Simulation summary

Task: estimate the r²SCAN result for Pb2AgK (Cmcm).
Answer: zz component of the Pb electric-field-gradient tensor in its principal axis system 15.4 ×10²¹ V/m² and asymmetry parameter η of the Pb EFG tensor 0.34

Q: What does r2SCAN+SOC give for a neutral missing Ba atom (v_Ba) in Ga2CaBaSi2 (P63/mmc) (36-atom supercell, referenced to the pure elements)?
A: The formation energy E_f is 2.55 eV.

Q: What does r2SCAN+rVV10 give for Sn2AgCoSc2 (P21/m)?
A: The modulus of elasticity in shear is 36 GPa and the Young's modulus is 96 GPa.

Q: What does r²SCAN give for Pd6TiCa (P4/mmm)?
A: The unscreened plasma frequency is 3.61 eV, the root-mean-square Fermi velocity is 3.59 ×10⁵ m/s, the ρ0λ product is 15.7 ×10⁻¹⁶ Ω m², the minimum unscreened plasma frequency is 3.51 eV, the maximum Drude plasma frequency is 3.80 eV and the resistivity–mean free path product along the best axis is 15.1 ×10⁻¹⁶ Ω m².

Task: estimate the r²SCAN result for Ba3Pd8Au (R3m).
Answer: density of states at the Fermi energy including spin-orbit interaction 0.62 per eV per atom

Q: What does r²SCAN give for AlCo4Fe2Si (R-3m)?
A: The CIE 1976 lightness is 84, the CIE 1976 a* coordinate is -9, the CIE b* is 3 and the CIELAB chroma C* is 9.

Q: What does r²SCAN give for WO3 (P63)?
A: The calculated electronic band gap is 2.44 eV.
Experimentally, WO3 (monoclinic, P21/c) has a band gap of 2.8 eV.

Task: estimate the r2SCAN+rVV10 result for PuInSrCl6 (P-31c).
Answer: E_hull 87 meV per atom, atomisation energy per atom 4.03 eV per atom, mass density 3.69 g/cc and formation energy E_f calculated with spin–orbit coupling (SOC) -2.221 eV per atom